According to r2SCAN meta-GGA, W₃Rh₂SiC(110) surface (Fd-3m) has a surface energy of 2.60 J/m².
According to r2SCAN meta-GGA, CuHg₂BS₄(110) surface (I-4) has a surface energy of 0.34 J/m².